| compound | space group | functional | ε$_{1}$ at 633 nm | imaginary part of the dielectric function at 633 nm |
|---|---|---|---|---|
| MgNb$_{5}$O$_{8}$ | #83 | r2SCAN meta-GGA | 11 | 9.6 |
| Sc$_{5}$PtCu$_{4}$ | #123 | r2SCAN meta-GGA | -4.2 | 7.0 |
| ZrCoIn | #189 | r2SCAN meta-GGA | 9.5 | 27 |
| HfZr | P-6m2 | r2SCAN meta-GGA | 1.5 | 33 |
| ZrGeSi | #63 | r2SCAN meta-GGA | 8.5 | 30 |
| Ag4Au4Sb | I4/mmm | r2SCAN meta-GGA | -17 | 18 |
| Sr$_{2}$Ag$_{4}$Ga$_{3}$Al | #115 | r2SCAN meta-GGA | -16 | 13 |
| IrPtZn$_{4}$Ge$_{2}$ | #187 | r2SCAN meta-GGA | 6.3 | 18 |
| NiPtGe$_{2}$ | #26 | r2SCAN meta-GGA | 2.6 | 25 |
| VRuRhGe | #119 | r2SCAN meta-GGA | 19 | 32 |
| Li$_{6}$MgPb$_{2}$ | #164 | r2SCAN meta-GGA | 9.5 | 19 |
| Ba3Sc2Bi4 | C2/m | r2SCAN+rVV10 | 11 | 8.8 |
| RhIrSi | #216 | r2SCAN meta-GGA | -10 | 11 |
| Ti$_{4}$C$_{2}$AsSe | #187 | r2SCAN meta-GGA | 0.87 | 16 |
| LaAu9In2 | R-3m | r2SCAN meta-GGA | -8.4 | 13 |
| V$_{5}$Zn$_{2}$C$_{3}$ | #166 | r2SCAN meta-GGA | 2.1 | 24 |